Calculated properties

| Formula | Space group | Functional | States at the Fermi level [per eV per atom] |
|---|---|---|---|
| Bi<sub>4</sub>InAg<sub>3</sub>Ba<sub>2</sub> | P-4m2, #115 | r2SCAN+rVV10 | 0.23 |
| NiCo<sub>4</sub>Hf | F-43m, #216 | r²SCAN | 1.15 |
| Pt<sub>14</sub>NiNb | P4/mmm, #123 | r²SCAN | 1.12 |
| CoFe<sub>14</sub>Si | Cmmm, #65 | r²SCAN | 0.52 |
| Al<sub>15</sub>Mg<sub>2</sub>Ca<sub>2</sub> | R-3m, #166 | r²SCAN | 0.35 |
| GaTaZr | P4/nmm, #129 | r²SCAN | 0.78 |
| Ir<sub>6</sub>LaSi<sub>4</sub> | P-6m2, #187 | r²SCAN | 0.28 |
| RuNb<sub>3</sub>B<sub>7</sub> | Cmcm, #63 | r²SCAN | 0.24 |
| BiBa<sub>5</sub>P<sub>2</sub> | I4/mcm, #140 | r2SCAN+rVV10 | 0.085 |
| SrPtIn | Pnma | r²SCAN | 0.48 |
| Sn<sub>2</sub>CuPdBa | P4/nmm, #129 | r²SCAN | 0.49 |
| Zr<sub>2</sub>ScAs<sub>2</sub> | P4/mbm, #127 | r²SCAN | 0.42 |
| In<sub>3</sub>Th | Pm-3m, #221 | r²SCAN | 0.57 |
| Au<sub>2</sub>MoTi<sub>2</sub> | Cmmm, #65 | r²SCAN | 0.59 |
| DyPt₃B | P4mm | r²SCAN | 0.16 |
| Ag<sub>2</sub>MgCaSb<sub>2</sub> | Pm, #6 | r²SCAN | 0.035 |
| AlAuTi<sub>4</sub>C<sub>2</sub> | P-6m2, #187 | r²SCAN | 0.57 |
| Cu<sub>2</sub>Pd<sub>8</sub>Mg | C2/m, #12 | r²SCAN | 0.96 |
| AlZn<sub>2</sub>Pt<sub>4</sub>La | R-3m, #166 | r²SCAN | 0.39 |
| Ga<sub>12</sub>Pd<sub>6</sub>Ba | R-3m, #166 | r²SCAN | 0.26 |
| Sr3Ga2Si3 | Cmcm | r²SCAN | 0.44 |
| CuPt<sub>2</sub>Y<sub>2</sub> | Immm, #71 | r²SCAN | 0.45 |
| PdSrP | P6<sub>3</sub>/mmc, #194 | r²SCAN | 0.46 |
| Ni5Ir2GaSi2 | P4/mbm | r²SCAN | 0.70 |